Calculated properties

At the HSE06 hybrid DFT level, Ca at the Y position in Gd2S3-type yttria (4c site (0.18, 0.25, 0.2)) shows a transition level above valence band (+1/-1) of 0.77 eV and a transition level below conduction band (+1/-1) of 3.51 eV. At the r²SCAN with HSE06 band edges level, F at the O position in Mg$_{2}$CdZnO$_{4}$ (I-42m) shows a transition level above valence band (+1/0) of 2.92 eV and a transition level below conduction band (+1/0) of 0.07 eV. At the HSE06 hybrid DFT level, N at the O position in uranyl chloride (Pnma) (4c site (0.33, 0.25, 0.29)) shows a transition level above valence band (+3/+2) of 0.05 eV, a transition level below conduction band (+3/+2) of 3.38 eV, a transition level above valence band (0/-1) of 0.85 eV and a transition level below conduction band (0/-1) of 2.58 eV. According to DD-RSH-CAM, Sb at the Ge position in Bi$_{2}$GeO$_{5}$ (Cmc2$_{1}$) has a transition level above valence band (+1/-1) of 2.86 eV and a transition level below conduction band (+1/-1) of 2.02 eV.